Calculated properties

* Fe4Pt [I4/m]: r2SCAN (remark: metallic, and in good metals electrons carry most of the heat) electronic thermal conductivity at 300 K from the Wiedemann–Franz law (PBEsol) 170 W/m·K, B/G ratio 2.30, P-wave velocity VP 5.32 km s⁻¹, transverse sound velocity 2.79 km s⁻¹, average sound speed v_avg 3.12 km s⁻¹, Debye temperature 399 K, minimal lattice thermal conductivity (k_min) 1.1 W/m·K
* Ti2GaGe3 [Amm2]: r2SCAN (remark: metallic, and in good metals electrons carry most of the heat) electronic thermal conductivity from the Wiedemann–Franz law at 300 K 33 W/m·K, B/G ratio 1.38, P-wave velocity VP 5.92 km s⁻¹, transverse sound velocity 3.60 km s⁻¹, average sound speed v_avg 3.97 km s⁻¹, Debye temperature 471 K, minimal lattice thermal conductivity (k_min) 1.2 W/m·K
* WAl5 [P6322], at 300 kelvin: r2SCAN (remark: metallic, and in good metals electrons carry most of the heat; the lattice part leaves out scattering by electrons, so may be too high) electronic thermal conductivity from the Wiedemann–Franz law at 300 K 68 W/m·K, lattice thermal conductivity along the a axis 9.0 W/m·K, κL along b 9.0 W/m·K, c-axis lattice thermal conductivity 11 W/m·K
* Zr2TiCu [P4/mmm]: r2SCAN (remark: metallic, and in good metals electrons carry most of the heat) electronic thermal conductivity from the Wiedemann–Franz law at 300 K 17 W/m·K, B/G ratio 2.34, P-wave velocity VP 5.20 km s⁻¹, transverse sound velocity 2.71 km s⁻¹, average sound speed v_avg 3.03 km s⁻¹, Debye temperature 340 K, minimal lattice thermal conductivity (k_min) 0.84 W/m·K